Computed values

[r²SCAN+U] triclinic V3RbCs2F12 (P-1): conventional cell volume (Z = 1) = 308.2 Å³
[PBE+U] monoclinic Ni4Li3SbO8 (C2/m): conventional cell volume (Z = 2) = 305.9 Å³
[GGA-PBE] cubic Al5AgS8 (F-43m): conventional cell volume = 1058 Å³, number of atoms in the cell = 56, volume per atom = 18.89 Å³
[MACE-MPA-0 (machine-learned potential)] tetragonal Co2LaB2 (I4/mmm): conventional cell volume = 131.3 Å³, number of formula units Z = 2